Computed values

Q: What does r2SCAN give for monoclinic Cs₂K₂RuO₄ [No. 12]?
A: The E_above_hull is 7 meV per atom, the E_coh per atom is 3.68 eV per atom and the volumetric mass density is 4.36 g/cc.

Task: estimate the r2SCAN+U result for YUCl6 [R-3].
Answer: E_above_hull 52 meV per atom and volumetric mass density 3.71 g/cc

Q: What does r2SCAN+rVV10 give for monoclinic C₁₀H₆Cl₂N₂O₂ [No. 14]?
A: The E_above_hull is 312 meV per atom, the E_coh per atom is 5.13 eV per atom and the volumetric mass density is 1.72 g/cc.

Task: estimate the r2SCAN+rVV10 result for rhombohedral TbHICl [No. 160] (remark: 4f levels left out).
Answer: E_above_hull 15 meV per atom, volumetric mass density 5.80 g/cc and formation energy with SOC -1.746 eV per atom

Q: What does r2SCAN+rVV10 give for monoclinic BaCmCl₅ [No. 15]?
A: The E_above_hull is 0.0 meV per atom, the E_coh per atom is 4.66 eV per atom, the volumetric mass density is 5.12 g/cc, the total moment μ_tot is 7 μB per formula unit and the formation energy with SOC is -2.798 eV per atom.

Task: estimate the r2SCAN result for orthorhombic Ag(OH)F [No. 19].
Answer: E_above_hull 6 meV per atom, E_coh per atom 3.20 eV per atom and volumetric mass density 5.48 g/cc

Task: estimate the r2SCAN result for triclinic Ag₄TeSe₂ [No. 1].
Answer: E_above_hull 38 meV per atom, E_coh per atom 2.76 eV per atom, volumetric mass density 7.25 g/cc and formation energy with SOC -0.072 eV per atom

Q: What does r2SCAN+rVV10 give for orthorhombic C₄H₂₄Cl₇LuN₄ [No. 32]?
A: The E_above_hull is 43 meV per atom, the E_coh per atom is 3.70 eV per atom and the volumetric mass density is 1.98 g/cc.

Task: estimate the r2SCAN result for Na2Sr2MoO6 [C2/m].
Answer: E_above_hull 99 meV per atom, E_coh per atom 5.00 eV per atom and volumetric mass density 3.91 g/cc

Q: What does r2SCAN give for Na2UMo2O10 [P212121]?
A: The E_above_hull is 2 meV per atom, the E_coh per atom is 5.64 eV per atom, the volumetric mass density is 4.27 g/cc and the formation energy with SOC is -2.492 eV per atom.

Task: estimate the r2SCAN+U result for Rb3CdNp2O9 [P3m1].
Answer: E_above_hull 54 meV per atom and volumetric mass density 6.91 g/cc

Task: estimate the r2SCAN result for ternary skutterudite Ge3Ir2Se3 [R-3].
Answer: E_above_hull 0.0 meV per atom, E_coh per atom 4.71 eV per atom, volumetric mass density 8.73 g/cc and formation energy with SOC -0.512 eV per atom
When IrGe1.5Se1.5 (alloy, skutterudite-type) is measured, the density is 8.89 g/cm³ (298 K, X-ray diffraction).

Task: estimate the r2SCAN+rVV10 result for C14H17N5OS2Zn [P-1].
Answer: E_above_hull 232 meV per atom, E_coh per atom 4.65 eV per atom and volumetric mass density 1.62 g/cc

Task: estimate the r2SCAN+rVV10 result for triclinic C₁₈H₁₈O₂ [No. 2].
Answer: E_above_hull 154 meV per atom, E_coh per atom 5.04 eV per atom and volumetric mass density 1.28 g/cc

Task: estimate the r2SCAN+rVV10 result for orthorhombic Cs₂CuNbSe₄ [No. 70].
Answer: E_above_hull 0.0 meV per atom, E_coh per atom 4.07 eV per atom and volumetric mass density 4.65 g/cc

Task: estimate the r2SCAN result for tetragonal Li₂PrTbO₂Se₂ [No. 99] (remark: 4f levels left out).
Answer: E_above_hull 15 meV per atom and volumetric mass density 5.86 g/cc

Task: estimate the r2SCAN+rVV10 result for rhombohedral Na₂ZnGeBr₆ [No. 146].
Answer: E_above_hull 43 meV per atom, E_coh per atom 2.84 eV per atom and volumetric mass density 3.74 g/cc

Task: estimate the r2SCAN+rVV10 result for triclinic C₂₀H₁₀F₈O₄ [No. 2].
Answer: E_above_hull 333 meV per atom, E_coh per atom 5.21 eV per atom and volumetric mass density 1.82 g/cc

Task: estimate the r2SCAN+rVV10 result for monoclinic KNaCeSe₃ [No. 11].
Answer: E_above_hull 45 meV per atom, E_coh per atom 4.08 eV per atom and volumetric mass density 4.28 g/cc

Q: What does r2SCAN+U give for ZnVSF5 [P-1]?
A: The E_above_hull is 133 meV per atom and the volumetric mass density is 2.58 g/cc.

Q: What does r2SCAN+U give for rhombohedral CaFe₂Ti₂(PO₄)₆ [No. 146]?
A: The E_above_hull is 53 meV per atom and the volumetric mass density is 3.10 g/cc.

Q: What does r2SCAN+rVV10 give for rhombohedral LiCa₂InCl₆ [No. 146]?
A: The E_above_hull is 57 meV per atom, the E_coh per atom is 3.91 eV per atom and the volumetric mass density is 2.60 g/cc.

Q: What does r2SCAN+rVV10 give for orthorhombic C₁₅H₁₃Cl₄N₃Zn [No. 44]?
A: The E_above_hull is 201 meV per atom, the E_coh per atom is 4.88 eV per atom and the volumetric mass density is 1.69 g/cc.

Q: What does r2SCAN give for monoclinic Tl₂PbRuF₈ [No. 10]?
A: The E_above_hull is 82 meV per atom, the E_coh per atom is 3.80 eV per atom, the volumetric mass density is 6.78 g/cc and the formation energy with SOC is -2.046 eV per atom.

Task: estimate the r2SCAN+rVV10 result for CO2 [Pa-3].
Answer: E_above_hull 0.0 meV per atom, E_coh per atom 5.85 eV per atom and volumetric mass density 1.81 g/cc
Measurements on it find a density of 1.565 g/cm³ (solid, 193 K).

Task: estimate the r2SCAN+rVV10 result for orthorhombic Rb₂GaBS₄ [No. 70].
Answer: E_above_hull 63 meV per atom, E_coh per atom 3.99 eV per atom and volumetric mass density 3.06 g/cc

Q: What does r2SCAN+rVV10 give for tetragonal Cs₂HgI₂F₂ [No. 139]?
A: The E_above_hull is 19 meV per atom, the E_coh per atom is 2.83 eV per atom, the volumetric mass density is 5.71 g/cc and the formation energy with SOC is -1.820 eV per atom.

Q: What does r2SCAN+rVV10 give for monoclinic Cs₂PrErSe₄ [No. 10] (remark: 4f levels left out)?
A: The E_above_hull is 10 meV per atom and the volumetric mass density is 5.60 g/cc.

Q: What does r2SCAN give for YO(OH) [P21/m]?
A: The E_above_hull is 0.0 meV per atom, the E_coh per atom is 5.90 eV per atom and the volumetric mass density is 4.58 g/cc.

Task: estimate the r2SCAN+rVV10 result for rhombohedral LiBiGe₃Te₅ [No. 160].
Answer: E_above_hull 41 meV per atom, E_coh per atom 3.14 eV per atom, volumetric mass density 6.39 g/cc and formation energy with SOC -0.224 eV per atom

Task: estimate the r2SCAN result for monoclinic LiGd(CN₂)₂ [No. 11].
Answer: E_above_hull 11 meV per atom, E_coh per atom 5.84 eV per atom and volumetric mass density 4.35 g/cc

Task: estimate the r2SCAN result for tetragonal Sr₃In₂O₆ [No. 139].
Answer: E_above_hull 81 meV per atom, E_coh per atom 4.90 eV per atom and volumetric mass density 5.65 g/cc